First-principles data

According to r2SCAN, monoclinic SnSiO4 in P21 has a density ρ of 5.00 g/cc and a cohesive energy of 5.55 eV/atom.
At the r2SCAN level, monoclinic Y9HgTaMo5O32 in P2 shows a density ρ of 5.92 g/cc, an energy relative to competing phases of 26 meV per atom and a cohesive energy of 6.45 eV/atom.